Simulation summary

Calculations on ordered Zr0.5Ti0.5Fe [P4/mmm] with PBEsol+DMFT yield an electronic specific-heat coefficient γ of 2.986 mJ/(mol K²).

Calculations on the Sc-Co-Rh-Sn compound Sc2CoRh3Sn2 [Fmmm] with PBEsol+DMFT (remark: doubtful: the result may owe much to the strain of another method's geometry) yield an electronic specific-heat coefficient γ of 13.448 mJ/(mol K²).

Calculations on Sr2Cu2O5 (strontium copper oxide) [Pbam] (-3% axial strain along [001] at fixed cross-section) with PBEsol+DMFT yield an electronic specific-heat coefficient γ of 1.593 mJ/(mol K²).

With PBEsol+DMFT, we obtain for the V-In compound V2In [I4/mmm] an electronic specific-heat coefficient γ of 6.966 mJ/(mol K²).

With PBEsol+DMFT, we obtain for NbW2Al [P4/mmm] (P4/mmm order with 67% unlike pairs) an electronic specific-heat coefficient γ of 6.920 mJ/(mol K²).

Calculations on the Zr-Ir-Co compound Zr2IrCo [R-3m] with PBEsol+DMFT yield an electronic specific-heat coefficient γ of 21.252 mJ/(mol K²).

Calculations on the (110) surface of Pt5Ni4Cu [P4/mmm] (3.8 Å film) with PBEsol+DMFT yield an electronic specific-heat coefficient γ of 115.6 mJ/(mol K²).

Calculations on WTiTa2O8 (tungsten titanium tantalum oxide) [Cm] (lattice parameters set to WTiV2O8 values) with PBEsol+DMFT yield an electronic specific-heat coefficient γ of 3.59 mJ/(mol K²).

With PBEsol+DMFT, we obtain for the Ag-Ni-In compound AgNiIn2 [P-6m2] an electronic specific-heat coefficient γ of 5.660 mJ/(mol K²).

Calculations on the Ti-Mn-Pd compound Ti4Mn3Pd [P4/mmm] (-1.6% [110] uniaxial strain) with PBEsol+DMFT yield an electronic specific-heat coefficient γ of 27.824 mJ/(mol K²).

With PBEsol+DMFT, we obtain for C11b NbSi2 [I4/mmm] an electronic specific-heat coefficient γ of 2.253 mJ/(mol K²). When NbSi2 (P6222) is measured, the Sommerfeld coefficient is 3.45 mJ/(mol K²) (low-temperature specific heat).

Calculations on the (10-10) surface of NbNi2Al [P63/mmc] (10.4 Å film) with PBEsol+DMFT yield an electronic specific-heat coefficient γ of 12.324 mJ/(mol K²).

Calculations on HfCo2Cu [P4/mmm] with PBEsol+DMFT yield an electronic specific-heat coefficient γ of 30.848 mJ/(mol K²).

Calculations on a (100)-oriented surface of Nb-Fe compound Nb2Fe [I4/mcm] (t_film = 9.0 Å) with PBEsol+DMFT yield an electronic specific-heat coefficient γ of 17.157 mJ/(mol K²).

With PBEsol+DMFT, we obtain for TaNb2VN4 (tantalum niobium vanadium nitride) [Pmm2] an electronic specific-heat coefficient γ of 1.064 mJ/(mol K²).

Calculations on PdCuAsSeS [Cmc21] with PBEsol+DMFT yield an electronic specific-heat coefficient γ of 5.285 mJ/(mol K²).